DFT results

With GFN1-xTB (tight binding), we obtain for GeSi10C5 (space group P3m1) a unit-cell volume of 256.2 Å³, a number of atoms in the cell of 16 and a volume per atom of 16.01 Å³. Calculations on YSeH (space group P-6m2) with revPBE yield a unit-cell volume of 50.85 Å³ and a number of formula units Z of 1. With DFT-PBE, we obtain for NbSeCl3 (space group P2/c) a unit-cell volume of 612.4 Å³, a number of formula units Z of 4 and a volume per atom of 30.62 Å³. With DFT (r2SCAN), we obtain for intermetallic Zr2RuIn (space group P4/mmm) a unit-cell volume of 79.83 Å³ and a number of formula units Z of 1. Calculations on intermetallic TaW14Mo (space group Cmmm) with DFT (r2SCAN) yield a unit-cell volume (32 atoms) of 511.7 Å³ and a volume per atom of 15.99 Å³. Calculations on NaAgTe (space group P4/nmm) with DFT-PBE yield a unit-cell volume (Z = 2) of 156.8 Å³. Calculations on lead zinc sulfide (PbZnS2) (space group P3m1) with DFT (LDA) yield a unit-cell volume of 175.0 Å³ and a number of atoms in the cell of 8. With rMS-RPBEl, we obtain for ordered YCuGe0.5Sn0.5 (space group P3m1) a unit-cell volume (6 atoms) of 121.4 Å³ and a volume per atom of 20.23 Å³. With PBE0, we obtain for Na2Ti2As2O (space group I4/mmm) a unit-cell volume of 251.3 Å³ and a number of formula units Z of 2. With PET-MAD-S 1.6 (machine-learned potential), we obtain for titania-II a unit-cell volume of 122.7 Å³, a number of atoms in the cell of 12 and a volume per atom of 10.22 Å³. With DFT (r2SCAN), we obtain for Ag2SnSb (space group C2/m) a unit-cell volume (Z = 4) of 365.3 Å³ and a volume per atom of 22.83 Å³. With PET-OMat-S (machine-learned potential), we obtain for H12CrAs4Cl2I (space group C2/m) (remark: doubtful: it relaxed to a cell whose proportions differ from the given one's by over 8%) a unit-cell volume of 861.9 Å³ and a number of formula units Z of 2. Calculations on CoPdP (space group P4/nmm) with r²SCAN+rVV10 yield a unit-cell volume (Z = 2) of 73.77 Å³. With DFT (r2SCAN), we obtain for MgAg2SnTe3Se (space group Cm) a unit-cell volume of 511.0 Å³, a number of atoms in the cell of 16 and a volume per atom of 31.94 Å³. With WC, we obtain for tantalum palladium germanide (TaPdGe) (space group P-6m2) (remark: doubtful: the cell isn't fully relaxed) a unit-cell volume (Z = 1) of 46.68 Å³. Calculations on wurtzite InSb (space group P63mc) with DFT (LDA) yield a unit-cell volume (4 atoms) of 135.9 Å³. With DFT-PBE, we obtain for tin (space group Imma) a unit-cell volume of 112.7 Å³, a number of atoms in the cell of 4 and a volume per atom of 28.17 Å³. With r²SCAN+rVV10, we obtain for aluminum tantalum nitride (AlTa3N6) (space group R-3) a unit-cell volume (hexagonal axes) of 656.4 Å³ and a number of formula units Z of 6. With DFT (LDA), we obtain for Li3ClI2 (space group Imm2) a unit-cell volume (12 atoms) of 312.7 Å³. Calculations on silicon diiodide (space group P-3m1) with r²SCAN+D4 yield a unit-cell volume (Z = 1) of 104.0 Å³. With DFT (r2SCAN), we obtain for hafnium nickel silicide (HfNiSi) (space group F-43m) a unit-cell volume (12 atoms) of 190.9 Å³. With DFT (LDA), we obtain for intermetallic WRu2Al (space group Fm-3m) a unit-cell volume (Z = 4) of 219.4 Å³. With DFT (LDA), we obtain for Mo2Mn (space group I4/mmm) (remark: not the ground state) a unit-cell volume (Z = 2) of 81.11 Å³. With DFT (r2SCAN), we obtain for barium tungsten oxide (Ba3W2O9) (space group R-3c) a unit-cell volume (hexagonal axes) of 1252 Å³, a number of formula units Z of 6 and a volume per atom of 14.90 Å³. Calculations on zirconium tungsten silicide (ZrWSi) (space group Fmmm) with hybrid DFT (HSE06) yield a unit-cell volume (Z = 8) of 388.6 Å³. Calculations on lead bismuth oxide (PbBi2O4) (space group C2/m) with hybrid DFT (HSE06) yield a unit-cell volume of 265.8 Å³ and a number of formula units Z of 2. Calculations on strontium plumbate (space group I4/mcm) with DFT-PBEsol yield a unit-cell volume (Z = 4) of 293.2 Å³ and a volume per atom of 14.66 Å³. Calculations on intermetallic MnFe3Pt2Ni2 (space group Pmmm) with PET-OMat-S (machine-learned potential) yield a unit-cell volume of 102.5 Å³ and a number of formula units Z of 1. Calculations on NbSbO5 (space group C2/c) with r²SCAN+rVV10 yield a unit-cell volume of 340.2 Å³ and a number of atoms in the cell of 28. With DFT-PBEsol, we obtain for GaAlNAs (space group P3m1) a unit-cell volume (Z = 1) of 64.22 Å³. Calculations on A15 Ta3Au with SG4 yield a unit-cell volume (Z = 2) of 139.1 Å³. Calculations on chromium cadmium indium fluoride (CrCdInF6) (space group P312) with hybrid DFT (HSE06) yield a unit-cell volume (9 atoms) of 161.3 Å³.